| compound | symmetry | system | functional | remark | result | experiment |
|---|---|---|---|---|---|---|
| Ca3Au4Al4 | Immm | - | r2SCAN meta-GGA | - | energy above the convex hull 0.0 meV/atom; E_coh 3.86 eV per atom; Fermi-level density of states 0.42 per eV per atom; bare electronic specific heat coefficient γ 10.8 mJ/(mol K²); density ρ 7.48 g cm⁻³; formation enthalpy with spin-orbit coupling -0.762 eV per atom | - |
| LaMnIn5 | P4/mmm | - | r2SCAN meta-GGA | - | energy above the convex hull 0.0 meV/atom; E_coh 3.11 eV per atom; Fermi-level density of states 0.48 per eV per atom; bare electronic specific heat coefficient γ 7.91 mJ/(mol K²); density ρ 7.22 g cm⁻³ | - |
| ScPd₂Si₃ | C2/m | - | r2SCAN meta-GGA | - | energy above the convex hull 71 meV/atom; E_coh 5.00 eV per atom; Fermi-level density of states 0.44 per eV per atom; bare electronic specific heat coefficient γ 6.18 mJ/(mol K²); density ρ 5.80 g cm⁻³ | - |
| Cu₂PtSi | Immm | - | r2SCAN meta-GGA | - | energy above the convex hull 80 meV/atom; E_coh 4.80 eV per atom; Fermi-level density of states 0.26 per eV per atom; bare electronic specific heat coefficient γ 2.48 mJ/(mol K²); density ρ 11.48 g cm⁻³; formation enthalpy with spin-orbit coupling -0.252 eV per atom | - |
| Ba₂AuZn₃Ga₄ | P4̄m2 | - | r2SCAN meta-GGA | - | energy above the convex hull 61 meV/atom; E_coh 2.75 eV per atom; Fermi-level density of states 0.47 per eV per atom; bare electronic specific heat coefficient γ 11.1 mJ/(mol K²); density ρ 7.08 g cm⁻³; formation enthalpy with spin-orbit coupling -0.427 eV per atom | - |
| YCu₈Zn₃ | P3m1 | - | r2SCAN meta-GGA | - | energy above the convex hull 99 meV/atom; E_coh 3.38 eV per atom; Fermi-level density of states 0.40 per eV per atom; bare electronic specific heat coefficient γ 11.4 mJ/(mol K²); density ρ 8.01 g cm⁻³ | - |
| Ni₃Al₄ with 7 of 24 Ni atoms replaced by Fe and 13 of 32 Al atoms by Zn | - | - | r2SCAN meta-GGA | it fails the test of stability | relative formation volume ΔVf/V_elements -2.19 %; enthalpy of formation -0.321 eV/atom; E(compound) − E(competing phases) 0.12 eV/atom | - |
| GeIr2O7 | P42/mnm | - | PET-OMat, harmonic, at constant volume, on a structure that the potential relaxed and DFT didn't | - | lattice specific heat Cv at 298 K (harmonic phonons, ML potential) 181 J/(mol K) | - |
| CoSn₂ | I4/mcm | under uniaxial strain of -3% in the [110] direction | PBEsol+DMFT | - | γel 5.058 mJ/(mol K²) | - |
| Ta4FeB | P4/mcc | - | r2SCAN meta-GGA | - | energy above the convex hull 86 meV/atom; E_coh 7.37 eV per atom; Fermi-level density of states 0.49 per eV per atom; bare electronic specific heat coefficient γ 6.96 mJ/(mol K²); density ρ 14.88 g cm⁻³; formation enthalpy with spin-orbit coupling -0.266 eV per atom | - |
| MoNi | Cmcm | - | r2SCAN meta-GGA | - | energy above the convex hull 58 meV/atom; E_coh 5.12 eV per atom; Fermi-level density of states 0.78 per eV per atom; bare electronic specific heat coefficient γ 3.70 mJ/(mol K²); density ρ 9.96 g cm⁻³ | - |
| amorphous Zr55Nb25Al20 oxide | - | - | r2SCAN+rVV10 | a learned potential made the glass | vibrational entropy (300 K) 2.12 k_B per atom; zero point energy EZP 73.5 meV/atom | - |
| NiAl₂S₄ | C2/m | with the lattice vectors of NiCr₂S₄ | PBEsol+DMFT | - | γel 15.253 mJ/(mol K²) | - |
| florenskyite (TiFeP) | - | - | PBEsol+DMFT | - | γel 8.271 mJ/(mol K²) | - |
| BaO | P6₃/mmc | - | r2SCAN meta-GGA | - | heat capacity at constant volume (50 K) 16.4 J/(mol K); heat capacity at constant volume (100 K) 32.2 J/(mol K); heat capacity at constant volume (200 K) 43.4 J/(mol K); heat capacity at constant volume (298 K) 46.8 J/(mol K); heat capacity at constant volume (600 K) 49.0 J/(mol K); heat capacity at constant volume (1000 K) 49.6 J/(mol K) | BaO (Fm-3m): heat capacity 46.48 J/(mol K) (298.6 K) |
| B₇AsO₁₂ | P2₁/c | - | r2SCAN, harmonic, at constant volume | - | molar heat capacity at constant volume at 298 K (harmonic, r²SCAN) 260 J/(mol K) | - |
| Mn2Fe4GeSi | R-3m | - | r2SCAN meta-GGA | - | energy above the convex hull 110 meV/atom; E_coh 4.29 eV per atom; Fermi-level density of states 0.53 per eV per atom; bare electronic specific heat coefficient γ 10.00 mJ/(mol K²); density ρ 7.73 g cm⁻³ | - |
| NbRu₅PtAl₅ | I4̄m2 | - | PBEsol+DMFT | - | γel 9.71 mJ/(mol K²) | - |
| chalcopyrite CuBSe₂ | I4̄2d | - | r2SCAN meta-GGA | - | phonon entropy Sph(50 K) 10.0 J/(mol K); phonon entropy Sph(100 K) 33.6 J/(mol K); phonon entropy Sph(200 K) 76.4 J/(mol K); phonon entropy Sph(298 K) 108.4 J/(mol K); phonon entropy Sph(600 K) 172.0 J/(mol K); phonon entropy Sph(1000 K) 221.6 J/(mol K) | - |
| Rb₃Np₂ZrSe₆ | C2/m | - | r2SCAN+rVV10 | - | energy above the convex hull 30 meV/atom; E_coh 4.57 eV per atom; Fermi-level density of states 0.25 per eV per atom; bare electronic specific heat coefficient γ 7.1 mJ/(mol K²); density ρ 5.93 g cm⁻³; formation enthalpy with spin-orbit coupling -1.661 eV per atom | - |
| (110)-oriented TaMn₂Si surface | Fm3̄m | d_slab = 4.1 Å | PBEsol+DMFT | - | γel 54.16 mJ/(mol K²) | - |
| LaFe | R-3m | - | PBEsol+DMFT | - | γel 26.30 mJ/(mol K²) | - |
| gamma′-Ni₃Al | Pm3̄m | +1.6% equibiaxial strain in (001) | PBEsol+DMFT | - | γel 21.796 mJ/(mol K²) | unstrained Ni3Al (Cu3Au type, Pm-3m): Sommerfeld coefficient 10.74 ×10⁻⁴ k_B/K per atom (zero field, fit with T^2 ln T spin-fluctuation term, heat capacity) |
| NaIr₂Ga₂ | P4/mbm | - | r2SCAN meta-GGA | - | energy above the convex hull 0.0 meV/atom; E_coh 4.60 eV per atom; Fermi-level density of states 0.22 per eV per atom; bare electronic specific heat coefficient γ 2.60 mJ/(mol K²); density ρ 11.75 g cm⁻³; formation enthalpy with spin-orbit coupling -0.380 eV per atom | - |